Calculated properties

Task: estimate the PBEsol result for LiSn2Cl5 (space group P1).
Answer: maximum distance from Cl to its first-shell neighbors 3.075 Å